When Pd3IrY2Ge4 (space group P4mm) is calculated with r2SCAN, the C11 is 185 GPa, the C12 is 92.4 GPa, the C13 is 124 GPa, the C33 is 188 GPa, the C44 is 44.7 GPa and the C66 is 22.7 GPa.
We ran r²SCAN+rVV10 with HSE06 band edges on Sb on Te's site in α-As2Te3 (space group C2/m) (site 4i at 0.28 0 0.34, in the growth that favours it most) (remark: further charges may be stable) and found that its defect formation energy of the +1 charge state for EF at the valence band edge is 1.06 eV and its defect formation energy of the -1 charge state for EF at the valence band edge is 1.16 eV.
We ran r²SCAN+rVV10 on ScBa2GeO3 (space group P4/nmm) and found that its net magnetic moment μ is 0.00 Bohr magnetons per atom.
We ran r2SCAN on InLaO3 (space group P63cm) and found that its G-modulus is 53.2 GPa, its Young's modulus is 142 GPa, its Poisson's ratio (μ) is 0.33, its D_calc is 6.39 g/cc, its incompressibility K is 139 GPa and its universal anisotropy factor AU is 0.11.